Simulation summary

NiPbF6 in R-3, #148 was studied in r²SCAN+U, where its modulus of rigidity equals 26.5 GPa, its modulus of elasticity in tension equals 62.1 GPa, its Poisson's ratio (μ) equals 0.17, its volumetric mass density equals 5.87 g/cc, its hydrostatic bulk modulus equals 28.1 GPa and its universal anisotropy index (5G_V/G_R + K_V/K_R − 6) equals 3.1. Li4EuN2 in I41/amd was studied in DFT (r2SCAN), where its volume-specific absorption cross-section σ_abs/V of a small sphere in H₂O (400–700 nm) equals 6.9 μm²/μm³ and its volume-specific absorption cross-section σ_abs/V of a small sphere in H₂O (700–1350 nm) equals 6.5 μm²/μm³. CoLaO3 in Imma, #74 (at 6 GPa) was studied in WC, where its DOS near E_F (about ±0.2 eV) equals 0.723 states/eV per atom, its DOS spin polarization near E_F equals -64.07 % and its max. atomic spin moment m_s equals 0.977 μ_B. titanite-type NaTiO5P (at 300 kelvin) was studied in DFT (r2SCAN), where its cubic-to-harmonic force ratio in percent at classical thermal displacements equals 14, its four-phonon share of heat-carrying phonon scattering in per cent equals 14 and its percentage of lattice thermal conductivity from wave-like tunnelling equals 28. PrSi in Pnma was studied in DFT (r2SCAN), where its modulus of rigidity equals 53.8 GPa, its modulus of elasticity in tension equals 132 GPa, its Poisson's ratio (μ) equals 0.22, its volumetric mass density equals 5.66 g/cc, its hydrostatic bulk modulus equals 79.4 GPa and its universal anisotropy index (5G_V/G_R + K_V/K_R − 6) equals 0.17. Experiment gives PrSi (Pnma) a density of 5.837 g/cm³ (X-ray). Within r²SCAN+U, MgTiW(PO4)3 in Cc is found to have a Pugh ratio (K/G) of 3.05, a longitudinal wave velocity of 6.88 km s⁻¹, a v_t of 3.28 km s⁻¹, a Debye velocity of 3.69 km s⁻¹, a Debye temperature of 473 K and an amorphous limit of the lattice thermal conductivity of 1.4 W m-1 K-1. Within r²SCAN+rVV10, ZnCaSrAs2 in Cmc21, #36 (at 300 kelvin) is found to have a phonon frequency below which 50% of the heat is carried for a grain size of 100 nm of 61 cm^-1 and a phonon frequency below which 90% of the heat is carried for a grain size of 100 nm of 148 cm^-1. Mo2ThAcRa4O12 in Pm, #6 was studied in hybrid DFT (HSE06), where its net spin moment equals 0.00 Bohr magnetons per atom. Within DFT (r2SCAN), melt-quenched amorphous Zr4N (remark: a learned potential made the glass; this method failed its lab check) is found to have a total thermal conductivity k (100 K) of 1.68 W m-1 K-1, a total thermal conductivity k (150 K) of 2.37 W m-1 K-1, a total thermal conductivity k (200 K) of 3.03 W m-1 K-1, a total thermal conductivity k (250 K) of 3.68 W m-1 K-1, a total thermal conductivity k (400 K) of 5.65 W m-1 K-1 and a total thermal conductivity k (500 K) of 6.99 W m-1 K-1. Within DD-RSH-CAM, GdYO4 in Cm (on the lattice of LuYO4) is found to have a net spin moment of 1.17 Bohr magnetons per atom. Within hybrid DFT (HSE06), CeBaN2 in P63/mmc, #194 is found to have a clamped-ion dielectric permittivity ε(∞) of 7.96, an optical index n of 2.82, a birefringence of 0.047, an optical reflectivity at photon energies below E_g of 0.227 and an electronic polarizability volume of 12.3 Å³ per formula unit. Within r²SCAN+rVV10 with HSE06 band edges, a trigonal GeO2(10-10)/orthorhombic Ta3N5(001) junction, fit 2 is found to have a valence-band offset (GeO2 minus Ta3N5) of -2.49 eV and a conduction-band offset (GeO2 minus Ta3N5) of 0.710 eV. TaGeSb in P4/nmm, #129 was studied in vdW-DF-cx, where its V/N equals 18.9 A^3/atom. Within r²SCAN+SOC, holes in ordered Hg0.5Cd0.5Te in P3m1, #156 (remark: The undoped crystal's own electrons and holes change the coefficient by 10 μV/K or more up to 10¹⁹ per cm³ at 300 K, up to 10¹⁹ at 600 K and up to 10²⁰ at 900 K, and the second set's often at heavier doping and lower temperature too. Those values, of which some even have their sign reversed, hang on the gap, and on giving electrons and holes the same relaxation time. r2SCAN usually makes a gap too narrow. HSE06 gives these bands a gap of 0.34 eV) is found to have a (S²σ/τ)_max at T = 300 K of 4.0 ×10¹⁰ W/(m K² s), a (S²σ/τ)_max at T = 600 K of 12 ×10¹⁰ W/(m K² s) and a (S²σ/τ)_max at T = 900 K of 21 ×10¹⁰ W/(m K² s). WZrO4 in I41/amd, #141 was studied in hybrid DFT (HSE06), where its computed E_g^dir equals 2.76 eV and its computed E_g (with SOC) equals 2.66 eV. Within DFT (r2SCAN), RbCoH3 in P63/mmc is found to have a net spin moment of 0.00 Bohr magnetons per atom. Y6AgGa2 in Immm was studied in DFT (r2SCAN), where its average Y Bader charge equals 1.13 e, its average Ag Bader charge equals -2.56 e and its average Ga Bader charge equals -2.10 e. Within DFT (r2SCAN), Ba2GaO3F in P4/nmm is found to have a V/N of 15.7 A^3/atom. SnSc4Sb3 in Pm-3m, #221 was studied in DFT (r2SCAN), where its computed E_g equals 0.00 eV. Within DFT (r2SCAN), Pt8V2Nb in C2/m, #12 is found to have a largest magnetic moment from the spin density integrated over an atomic sphere of 1.20 μ_B. Within r²SCAN+rVV10, trigonal SrZn2P2(0001) covered by hexagonal La(0001) (remark: this method failed a lab check: work of separation) is found to have an interfacial work of separation of 2.05 J/m^2. luzonite-type Ga0.75Al0.25As was studied in r²SCAN+SOC, where its undoped Seebeck coefficient at 600 K equals -625 μV/K and its undoped Seebeck coefficient at 900 K equals -381 μV/K. Within r²SCAN+rVV10, amorphous Hf55Ba39La6 oxide (remark: a learned potential made the glass; this method failed its lab check; its conductivities tend to be low) is found to have a diffuson thermal conductivity (Allen-Feldman) at 300 K of 0.591 W m-1 K-1 and a coefficient of thermal diffusivity at 300 K of 0.288 mm²/s. Within perturbation theory (r²SCAN), Lu2BaO4 in Pnma, #62 is found to have an electronic contribution to the dielectric constant as entered in AMSET of 4.1. Within GW (G₀W₀@r²SCAN), Ta2SrBa2O8 in R-3m, #166 (same cell size and shape as Ba2SrV2O8) is found to have a computed smallest valence-to-conduction band gap at the same k-point of 6.360 eV. Pr2ZnSi in P4/mmm was studied in DFT (r2SCAN), where its V/N equals 24.4 A^3/atom. AgFr2Br4 in I4/mmm, #139 was studied in r²SCAN+rVV10, where its resistivity × MFP, worst axis equals 874 ×10⁻¹⁶ Ω m². Within DFT (r2SCAN), CsY(SeO4)2 in P-3 is found to have a ΔE(VB1–VB2) of 0.00 eV. CaCu5-type Cu5Eu was studied in DFT (r2SCAN), where its 5d-projected local density of states at the Fermi level per eV per europium atom equals 0.73, its 4f-projected local density of states at the Fermi level per eV per europium atom equals 0.78 and its 3d-projected local density of states at the Fermi level per eV per copper atom equals 0.11. Al8PdSc2 in P4/mmm, #123 was studied in DFT (r2SCAN), where its ω_p (E ∥ a) equals 5.6 eV and its plasma energy along the c axis equals 3.2 eV. Within PET-OMat-S (machine-learned potential), GaAgPd4P in P4/mmm, #123 is found to have a ΔH_f of -0.45 eV/atom. AuAg8Te6 in R-3, #148 was studied in r²SCAN+rVV10, where its plasma frequency equals 2.70 eV, its root-mean-square Fermi velocity equals 4.27 ×10⁵ m/s, its ρλ equals 30.4 ×10⁻¹⁶ Ω m², its min. plasma freq. equals 0.85 eV, its maximum plasma energy ħω_p equals 3.25 eV and its resistivity scaling figure of merit ρλ for the best axis equals 21.0 ×10⁻¹⁶ Ω m².